Computed values

Task: estimate the BEEF-vdW result for Co2Al3 (P-3m1).
Answer: unit cell volume (Z = 1) 68.70 Å³

Q: What does r²SCAN0 give for perovskite RbMnF3?
A: The conventional cell volume (Z = 1) is 74.80 Å³.

Task: estimate the DFT-HSE06 result for CsCl-type YAu.
Answer: volume of the unit cell 46.36 Å³ and number of formula units Z 1

Task: estimate the DFT-PBEsol result for CsRbSn2Cl6 (P4/mmm).
Answer: unit cell volume (10 atoms) 332.2 Å³

Task: estimate the r²SCAN+U result for CaTiMo(PO4)3 (R3c).
Answer: cell volume (hexagonal axes, 108 atoms) 1436 Å³

Q: What does r²SCANh give for In8GeSi7O28 (Cm)?
A: The volume of the conventional unit cell is 1057 Å³ and the number of formula units Z is 2.

Task: estimate the PET-OMat-S (machine-learned potential) result for Na2CrO4 (R-3).
Answer: cell volume V (hexagonal axes, 126 atoms) 2067 Å³ and volume per atom 16.41 Å³

Q: What does r²SCAN+rVV10 give for RaBe2O3 (R3)?
A: The unit cell volume (hexagonal axes, Z = 9) is 691.7 Å³.

Task: estimate the TM result for Mg3GeN (Pm-3m).
Answer: conventional cell volume (5 atoms) 75.24 Å³ and volume per atom 15.05 Å³

Task: estimate the DFT-r2SCAN result for RbBaLuTeO6 (F-43m).
Answer: unit cell volume 571.2 Å³ and number of atoms in the cell 40

Task: estimate the r²SCAN+D3 result for body-centered cubic K.
Answer: unit cell volume (2 atoms) 148.2 Å³

Q: What does DFT-PBEsol give for HfWO4 (Pmmm)?
A: The volume of the unit cell (Z = 2) is 141.0 Å³.

Q: What does DFT (LDA) give for HgSnS (Pmn21) (remark: doubtful: it relaxed to a cell whose proportions differ from the given one's by over 8%)?
A: The unit-cell volume is 149.9 Å³ and the number of formula units Z is 2.

Task: estimate the r²SCAN+rVV10 result for BaPdGe (P213).
Answer: volume of the unit cell (12 atoms) 310.2 Å³

Task: estimate the DFT-r2SCAN result for Y4MgCo (F-43m).
Answer: cell volume (96 atoms) 2546 Å³ and volume per atom 26.52 Å³

Q: What does DFT-r2SCAN give for Mg2LaTaO6 (R-3)?
A: The volume of the unit cell (hexagonal axes, 30 atoms) is 385.2 Å³.